DFT results

NiSn3 (P63/m) | r2SCAN meta-GGA | bulk modulus 65 GPa